Computed values

r²SCAN run on RaU2O7 in I41/amd finished: unit cell volume = 629.6 Å³, number of formula units Z = 4
HSE run on Cu2SiSe3 in Cc finished: unit cell volume = 505.1 Å³, number of atoms in the cell = 24